Calculated properties

FeTlO3 [Pnma]
functional: HSE06
theoretical band gap: 1.5 eV